{"compound": "BiCe2O6Ru", "space_group": "#123", "method": "SevenNet-0 (machine-learned potential)", "unit cell volume [Å³]": 150.6, "number of formula units Z": 1}
{"compound": "paraelectric LiNbO3", "space_group": "#167", "method": "WC", "unit cell volume (hexagonal axes, Z = 6) [Å³]": 320.9}
{"compound": "CaO6SrZr2", "space_group": "#123", "method": "DFT-PBE", "unit cell volume (10 atoms) [Å³]": 143.6}
{"compound": "Ba3Co2FeO8", "space_group": "#1", "method": "r2SCAN+U", "unit cell volume (14 atoms) [Å³]": 200.3, "volume per atom [Å³]": 14.31}
{"compound": "Na5Si(PO4)3", "space_group": "R32", "method": "DFT-PBEsol", "unit cell volume (hexagonal axes) [Å³]": 1430, "number of formula units Z": 6}
{"compound": "B6MoNi20Zn2", "space_group": "#216", "method": "DFT-r2SCAN", "unit cell volume (116 atoms) [Å³]": 1126}
{"compound": "Be2Cl3I", "space_group": "#8", "method": "HSE06+D3", "unit cell volume [Å³]": 337.0, "number of formula units Z": 2}
{"compound": "Mg2N4TaZr", "space_group": "#10", "method": "DFT-PBEsol", "unit cell volume (Z = 1) [Å³]": 86.05}
{"compound": "AlCuRu2", "space_group": "#99", "method": "HISS", "unit cell volume [Å³]": 50.88, "number of formula units Z": 1}
{"compound": "LiNi2As2", "space_group": "Fmmm", "method": "DFT-r2SCAN", "unit cell volume (20 atoms) [Å³]": 302.8}
{"compound": "IrNb7O40ReTa7", "space_group": "#1", "method": "r2SCANh", "unit cell volume [Å³]": 975.5, "number of formula units Z": 1}
{"compound": "As5Ga7N2", "space_group": "#160", "method": "DFT (LDA)", "unit cell volume (hexagonal axes, 42 atoms) [Å³]": 803.0}